DFT results

Within CHGNet 0.3.0 (machine-learned potential), VF3 [R-3c] is found to have a conventional cell volume (hexagonal axes) of 328.2 Å³ and a number of formula units Z of 6. PbAgCa [P63/mmc] was studied in r²SCAN, where its conventional cell volume (Z = 2) equals 153.1 Å³. Within r²SCAN, orthorhombic BaGeO3 is found to have a conventional cell volume of 341.4 Å³, a number of formula units Z of 4 and a volume per atom of 17.07 Å³. CaTeO4 [Cmcm] was studied in r²SCAN, where its conventional cell volume (Z = 4) equals 366.4 Å³. Within r²SCAN, WTiO5 [I4mm] is found to have a conventional cell volume (14 atoms) of 243.9 Å³ and a volume per atom of 17.42 Å³. Al7Ti2 [Fmmm] was studied in PET-OMat-S (machine-learned potential), where its conventional cell volume equals 583.4 Å³, its number of formula units Z equals 4 and its volume per atom equals 16.21 Å³. GaDyH4F2 [I4/mmm] was studied in GGA-PBEsol, where its conventional cell volume (Z = 2) equals 242.2 Å³. Within r²SCAN, NiHf2P2 [P63/mmc] is found to have a conventional cell volume (Z = 2) of 155.4 Å³. WTa4C5 [R-3m] was studied in GGA-PBEsol, where its conventional cell volume (hexagonal axes, 30 atoms) equals 324.6 Å³. Within GGA-PBEsol, HfV2MoO6 [R3] is found to have a conventional cell volume (hexagonal axes, 30 atoms) of 315.2 Å³. Ti3MoN4 [Pmmm] was studied in r²SCAN, where its conventional cell volume (8 atoms) equals 76.92 Å³. antifluorite Na2S was studied in AM05, where its conventional cell volume (Z = 4) equals 285.0 Å³ and its volume per atom equals 23.75 Å³. Within r2SCAN+rVV10, LiNbO2F2 [I-4m2] is found to have a conventional cell volume of 142.6 Å³ and a number of formula units Z of 2. Within r²SCAN, SnZnP2 [P-4m2] is found to have a conventional cell volume of 90.32 Å³ and a number of atoms in the cell of 4. Within r²SCAN, Tb2LiNaSe4 [Imma] is found to have a conventional cell volume (32 atoms) of 787.5 Å³. Within rSCAN, PbRhTiLi [F-43m] is found to have a conventional cell volume (16 atoms) of 256.4 Å³. Within rVV10, HgBr2 [Cmc21] is found to have a conventional cell volume (12 atoms) of 382.2 Å³. Hg2SO4 [P2/c] was studied in rev-vdW-DF2, where its conventional cell volume (Z = 2) equals 238.7 Å³ and its volume per atom equals 17.05 Å³. Within rev-vdW-DF2, HfSe2 [R-3m] is found to have a conventional cell volume (hexagonal axes) of 678.1 Å³, a number of formula units Z of 9 and a volume per atom of 25.12 Å³. Within GGA-PBEsol, BiScBa2O2Te3 [Cm] is found to have a conventional cell volume of 498.3 Å³ and a number of formula units Z of 2. Within LDA, PbAs2Se2Te2 [R-3m] is found to have a conventional cell volume (hexagonal axes) of 543.7 Å³ and a number of atoms in the cell of 21. SnSc4AsTe2 [P2/m] was studied in GGA-PBEsol, where its conventional cell volume (8 atoms) equals 186.9 Å³ and its volume per atom equals 23.36 Å³. Within PET-MAD-S 1.6 (machine-learned potential), elpasolite-type AlNaCs2F6 is found to have a conventional cell volume (Z = 4) of 633.3 Å³. Al2Sc3BN6 [P3m1] was studied in PET-OMAD-S (machine-learned potential), where its conventional cell volume (12 atoms) equals 139.3 Å³. WMnCo2P2 [Pmn21] was studied in MACE-MPA-0 (machine-learned potential), where its conventional cell volume (Z = 2) equals 139.0 Å³. SnGeS2 [P21/m] was studied in rev-vdW-DF2, where its conventional cell volume (8 atoms) equals 183.0 Å³ and its volume per atom equals 22.87 Å³. Within r²SCAN, Cu5Ag2 [I4/mmm] is found to have a conventional cell volume of 184.0 Å³ and a number of atoms in the cell of 14. GeCdZn4O6 [Cm] was studied in SevenNet-l3i5 (machine-learned potential), where its conventional cell volume equals 329.0 Å³ and its number of atoms in the cell equals 24. SnHgCu2SeS2Te [Cm] was studied in BEEF-vdW, where its conventional cell volume (Z = 2) equals 412.6 Å³ and its volume per atom equals 25.79 Å³. Within MACE-MPA-0 (machine-learned potential), Bi3CuCo [P63mc] is found to have a conventional cell volume of 232.1 Å³ and a number of atoms in the cell of 10. Heusler GaNi2Ti was studied in r2SCAN-L, where its conventional cell volume equals 200.5 Å³ and its number of atoms in the cell equals 16. Within MACE-MPA-0 (machine-learned potential), PbHg4Se4Te [Imm2] is found to have a conventional cell volume of 684.2 Å³ and a number of formula units Z of 2.